{"compound": "intermetallic Cs2SrZnBi2", "space_group": "P-4m2", "method": "r2SCAN meta-GGA", "unit cell volume (Z = 1) [Å³]": 255.2}
{"compound": "CaPb4Te5 (calcium lead telluride)", "space_group": "I4/mmm", "method": "r2SCAN+rVV10", "unit cell volume (20 atoms) [Å³]": 677.0}
{"compound": "SrAl2HfO6", "space_group": "P4/mmm", "method": "GGA-PBE", "unit cell volume [Å³]": 103.1, "number of formula units Z": 1}
{"compound": "C13H15N3O3", "space_group": "Cc", "method": "r2SCAN+rVV10", "unit cell volume [Å³]": 1164, "number of formula units Z": 4}